Calculated properties

Ce<sub>2</sub>TeSe<sub>3</sub> in Pma2, #28 by r²SCAN+rVV10 -> E<sub>hull</sub> 35 meV per atom, cohesive energy 5.04 eV atom⁻¹, density of states at the Fermi level 0.07 per eV per atom, bare electronic specific heat coefficient γ 1.02 mJ/(mol K²), crystallographic density D<sub>x</sub> 6.72 g/cm3, SOC-corrected formation energy -1.821 eV atom⁻¹
Hf-Mn-Co compound Hf<sub>8</sub>MnCo<sub>2</sub> in C2/m, #12 by r²SCAN -> E<sub>hull</sub> 115 meV per atom, cohesive energy 5.84 eV atom⁻¹, density of states at the Fermi level 0.72 per eV per atom, bare electronic specific heat coefficient γ 18.8 mJ/(mol K²), crystallographic density D<sub>x</sub> 12.9 g/cm3, SOC-corrected formation energy -0.067 eV atom⁻¹
Sc-Ag-Al compound Sc<sub>2</sub>AgAl<sub>2</sub> in C2/m, #12 by r²SCAN -> E<sub>hull</sub> 60 meV per atom, cohesive energy 4.00 eV atom⁻¹, density of states at the Fermi level 0.61 per eV per atom, bare electronic specific heat coefficient γ 7.15 mJ/(mol K²), crystallographic density D<sub>x</sub> 4.24 g/cm3
Sr4MgFe3O12 in Im-3m by r²SCAN -> E<sub>hull</sub> 0.0 meV per atom, cohesive energy 5.19 eV atom⁻¹, density of states at the Fermi level 0.17 per eV per atom, bare electronic specific heat coefficient γ 7.8 mJ/(mol K²), crystallographic density D<sub>x</sub> 5.42 g/cm3